Simulation summary

Crystal & Symmetry & Functional & Result \\
\hline
barium palladium arsenide Ba2Pd3As2 & No. 14 & r2SCAN+rVV10 & convex hull distance ΔE_hull 60 meV per atom; cohesive energy per atom 4.32 eV atom⁻¹; density of states at the Fermi energy 0.15 per eV per atom; band value of the electronic specific heat coefficient 2.38 mJ/(mol K²); crystallographic density D_x 7.05 g/cm3 \\
GdCuOSe & No. 129 & r²SCAN & phonon contribution to the entropy (T = 50 K) 19.6 J/(mol K); phonon contribution to the entropy (T = 100 K) 53.2 J/(mol K); phonon contribution to the entropy (T = 200 K) 102.8 J/(mol K); phonon contribution to the entropy (T = 298 K) 137.6 J/(mol K); phonon contribution to the entropy (T = 600 K) 203.6 J/(mol K); phonon contribution to the entropy (T = 1000 K) 253.6 J/(mol K) \\
Sr-Ag-Bi compound SrAg4Bi2 & No. 166 & r²SCAN & convex hull distance ΔE_hull 61 meV per atom; cohesive energy per atom 2.80 eV atom⁻¹; density of states at the Fermi energy 0.15 per eV per atom; band value of the electronic specific heat coefficient 2.45 mJ/(mol K²); crystallographic density D_x 9.00 g/cm3; energy of formation including the spin-orbit interaction -0.235 eV atom⁻¹ \\
CaCoGe2O6 & No. 15 & r2SCAN+U & molar heat capacity at constant volume at 50 K 24 J/(mol K); molar heat capacity at constant volume at 100 K 77 J/(mol K); molar heat capacity at constant volume at 200 K 149 J/(mol K); molar heat capacity at constant volume at 298 K 186 J/(mol K); molar heat capacity at constant volume at 600 K 228 J/(mol K); molar heat capacity at constant volume at 1000 K 241 J/(mol K) \\
nickel aluminum silicide NiAlSi & No. 62 & r²SCAN & convex hull distance ΔE_hull 29 meV per atom; cohesive energy per atom 4.80 eV atom⁻¹; density of states at the Fermi energy 0.30 per eV per atom; band value of the electronic specific heat coefficient 2.13 mJ/(mol K²); crystallographic density D_x 4.58 g/cm3 \\
La2MgIn2 & C2/m & r²SCAN & convex hull distance ΔE_hull 35 meV per atom; cohesive energy per atom 3.43 eV atom⁻¹; density of states at the Fermi energy 0.55 per eV per atom; band value of the electronic specific heat coefficient 6.50 mJ/(mol K²); crystallographic density D_x 5.82 g/cm3 \\
La-Pd-Au compound LaPd2Au3 & No. 191 & r²SCAN & convex hull distance ΔE_hull 55 meV per atom; cohesive energy per atom 4.37 eV atom⁻¹; density of states at the Fermi energy 0.24 per eV per atom; band value of the electronic specific heat coefficient 3.36 mJ/(mol K²); crystallographic density D_x 13.13 g/cm3; energy of formation including the spin-orbit interaction -0.657 eV atom⁻¹ \\
Ba26LuO26N & No. 225 & first-order quasi-harmonic phonons in HSE06 (with r2SCAN's k-mesh correction) & coefficient of linear thermal expansion α_L at 300 K, averaged over directions (HSE06 hybrid functional) 16.4 10⁻⁶/K; mean α_L (HSE06, 300–1000 K) 16.9 10⁻⁶/K; mode-averaged Gruneisen parameter ⟨γ⟩ from HSE06 at T = 300 K 1.96; (∂P/∂T)_V at 300 K (HSE06) 3.62 MPa/K; HSE06 bulk modulus (Reuss average) at 300 K 70.5 GPa; constant-pressure heat capacity C_p at 300 K (HSE06) 1296 J/(mol K) \\